[DFT-r2SCAN] Ag2CdSiSe2Te2 (C2): conventional cell volume (16 atoms) = 455.5 Å³